Computed values

PBEsol gives LiFe₃PdGa₃Al₂ (P4/nmm) (remark: the magnetic order is undecided) a largest atomic moment of 0.74 μB, a magnetisation of 0.14 T, a size of the spin polarisation at Fermi level of 53 % and a lead of parallel spins over the best other order of 0.0 meV per magnetic atom.
r2SCAN predicts that W₂NiCu (I-4m2) has a largest atomic moment of 0.28 μB, a magnetisation of 0.15 T, a size of the spin polarisation at Fermi level of 54 % and a lead of parallel spins over the best other order of 6 meV per magnetic atom.
r2SCAN gives Nb2FeCo (P4/nmm) (remark: the magnetic order is undecided) a largest atomic moment of 2.67 μB, a magnetisation of 0.50 T, a size of the spin polarisation at Fermi level of 29 % and a lead of parallel spins over the best other order of 2 meV per magnetic atom.
r2SCAN predicts that ScHfMn₃Co (Cm) has a largest atomic moment of 3.02 μB, a magnetisation of 0.32 T and a size of the spin polarisation at Fermi level of 7 %.
r2SCAN gives Zr₃Ti₂Ga₃ (P6₃/mcm) (remark: the magnetic order is undecided) a largest atomic moment of 0.59 μB, a magnetisation of 0.14 T, a size of the spin polarisation at Fermi level of 46 % and a lead of parallel spins over the best other order of 1 meV per magnetic atom.
HSE06 predicts that PbTcO₃ (Imma) has a largest atomic moment of 1.63 μB, a magnetisation of 0.00 T and a lead of parallel spins over the best other order of -273 meV per magnetic atom.
r2SCAN+U gives Mn₃Ru₂O₁₀ (P4₂/mnm) a largest atomic moment of 2.96 μB, a magnetisation of 0.00 T and a size of the spin polarisation at Fermi level of 0.00 %.
r2SCAN predicts that Sc₃Ti₃C₄ (P-3m1) (remark: the magnetic order is undecided) has a largest atomic moment of 0.05 μB, a magnetisation of 0.02 T and a size of the spin polarisation at Fermi level of 2 %.
r2SCAN gives Na8GdGa4AlGe6O24(BH4)2 (P-4) (remark: the magnetic order is undecided) a largest atomic moment of 6.80 μB, a magnetisation of 0.11 T and a lead of parallel spins over the best other order of 0.0 meV per magnetic atom.
r2SCAN gives Y₁₁Fe₁₂C₁₈ (I4/mmm) (remark: the magnetic order is undecided) a largest atomic moment of 2.05 μB, a magnetisation of 0.00 T, a size of the spin polarisation at Fermi level of 0.00 % and a lead of parallel spins over the best other order of -9 meV per magnetic atom.
r2SCAN gives Ca₃Mn₂O₇ (Cmc2₁) a largest atomic moment of 2.40 μB, a magnetisation of 0.00 T and a lead of parallel spins over the best other order of -42 meV per magnetic atom.
r2SCAN gives LiNi₇O₈ (P-1) (remark: the magnetic order is undecided) a largest atomic moment of 1.59 μB, a magnetisation of 0.00 T, a size of the spin polarisation at Fermi level of 0.00 % and a lead of parallel spins over the best other order of -88 meV per magnetic atom.
r2SCAN gives V3Cr5Ag2 (P4mm) (remark: the magnetic order is undecided) a largest atomic moment of 3.08 μB, a magnetisation of 0.00 T and a size of the spin polarisation at Fermi level of 0.00 %.
r2SCAN gives FeCoAl₃ (P4mm) a largest atomic moment of 0.81 μB, a magnetisation of 0.01 T, a size of the spin polarisation at Fermi level of 7 % and a lead of parallel spins over the best other order of -696 meV per magnetic atom.
r2SCAN+rVV10 predicts that Zn₂TiTe₄ (P-3m1) (remark: the magnetic order is undecided) has a largest atomic moment of 0.57 μB, a magnetisation of 0.00 T, a size of the spin polarisation at Fermi level of 0.00 % and a lead of parallel spins over the best other order of 0.0 meV per magnetic atom.
r2SCAN+rVV10 predicts that Al2TiSe4 (P-3m1) (remark: the magnetic order is undecided) has a largest atomic moment of 1.32 μB, a magnetisation of 0.00 T and a size of the spin polarisation at Fermi level of 0.00 %.